DFT results

r2SCAN run on Mg3InN3 (P63/mmc) finished: unit-cell volume (Z = 2) = 206.9 Å³
PBEsol run on Al5As2P3 (R3m) finished: cell volume (hexagonal axes) = 641.5 Å³, number of formula units Z = 3
SevenNet-0 (machine-learned potential) run on BiRuLa2O6 (R3) finished: cell volume V (hexagonal axes) = 459.6 Å³, number of atoms in the cell = 30
PBEsol run on Sr2LaHfO6 (C2/m) finished: cell volume V = 307.6 Å³, number of atoms in the cell = 20